First-principles data

PBE gives ZrCo4Ga4Al4 [I4/mmm] a unit cell volume of 361.7 Å³, a number of formula units Z of 2 and a volume per atom of 13.91 Å³.

HSE06 gives AlHfTaO6 [P4_2nm] a unit cell volume (18 atoms) of 198.2 Å³.

r2SCAN+U gives TiV2O6 [P4_2/mnm] a unit cell volume (18 atoms) of 180.5 Å³ and a volume per atom of 10.03 Å³.

PET-OMAD-S (machine-learned potential) predicts that Ti2V [P-3m1] has a unit cell volume (3 atoms) of 45.40 Å³ and a volume per atom of 15.13 Å³.